AlCuPtIr (No. 216)
functional: r²SCAN
shear modulus: 85.8 GPa
Young's modulus (Y): 229 GPa
lateral contraction ratio ν: 0.34
theoretical density: 14.8 g/cm^3
bulk modulus (K): 236 GPa
universal anisotropy factor AU: 1.4

In2FeTe4 (No. 82)
functional: r2SCAN+rVV10
shear modulus: 15.3 GPa
Young's modulus (Y): 39.2 GPa
lateral contraction ratio ν: 0.28
theoretical density: 5.65 g/cm^3
bulk modulus (K): 29.6 GPa
universal anisotropy factor AU: 1.1

Zn3Co2 (No. 213)
functional: r²SCAN
shear modulus: 61 GPa
Young's modulus (Y): 159 GPa

RhSrN (No. 131)
functional: r²SCAN
shear modulus: 50.6 GPa
Young's modulus (Y): 131 GPa
lateral contraction ratio ν: 0.30
theoretical density: 6.16 g/cm^3
bulk modulus (K): 96.3 GPa
universal anisotropy factor AU: 2.4

BiSc4P3 (No. 194)
functional: r²SCAN
shear modulus: 51.9 GPa
Young's modulus (Y): 131 GPa
lateral contraction ratio ν: 0.26
theoretical density: 4.86 g/cm^3
bulk modulus (K): 91.3 GPa
universal anisotropy factor AU: 0.36

AlCo4Fe (No. 156)
functional: r²SCAN
shear modulus: 107 GPa
Young's modulus (Y): 269 GPa

ZnLuAsO (No. 129)
functional: r²SCAN
shear modulus: 36 GPa
Young's modulus (Y): 95 GPa

Cu3Ag3P2S8 (No. 1)
functional: r2SCAN+rVV10
shear modulus: 22 GPa
Young's modulus (Y): 59 GPa

CuGeAsTe (No. 160)
functional: r2SCAN+rVV10
shear modulus: 21 GPa
Young's modulus (Y): 57 GPa

Au4SrGe2 (No. 12)
functional: r²SCAN
shear modulus: 21.5 GPa
Young's modulus (Y): 59.0 GPa
lateral contraction ratio ν: 0.37
theoretical density: 11.2 g/cm^3
bulk modulus (K): 75.9 GPa
universal anisotropy factor AU: 3.5

GaAu2 (No. 36)
functional: r²SCAN
shear modulus: 28.5 GPa
Young's modulus (Y): 79.2 GPa
lateral contraction ratio ν: 0.39
theoretical density: 14.9 g/cm^3
bulk modulus (K): 117 GPa
universal anisotropy factor AU: 0.82

Bi3Al2Ba2 (No. 12)
functional: r2SCAN+rVV10
shear modulus: 14.2 GPa
Young's modulus (Y): 36.9 GPa
lateral contraction ratio ν: 0.30
theoretical density: 6.49 g/cm^3
bulk modulus (K): 30.8 GPa
universal anisotropy factor AU: 1.1

Sn5AlSr4O16 (No. 8)
functional: r²SCAN
shear modulus: 34 GPa
Young's modulus (Y): 91 GPa

InZr2Sb3 (No. 115)
functional: r²SCAN
shear modulus: 52.8 GPa
Young's modulus (Y): 133 GPa
lateral contraction ratio ν: 0.26
theoretical density: 7.64 g/cm^3
bulk modulus (K): 91.7 GPa
universal anisotropy factor AU: 0.58

Sr2ZnRhO6 (I4/m)
functional: r²SCAN
shear modulus: 38.8 GPa
Young's modulus (Y): 107 GPa
lateral contraction ratio ν: 0.38
theoretical density: 5.97 g/cm^3
bulk modulus (K): 146 GPa
universal anisotropy factor AU: 1.1

Co5TaTi4 (No. 123)
functional: r²SCAN
shear modulus: 87.4 GPa
Young's modulus (Y): 224 GPa
lateral contraction ratio ν: 0.28
theoretical density: 8.16 g/cm^3
bulk modulus (K): 170 GPa
universal anisotropy factor AU: 0.02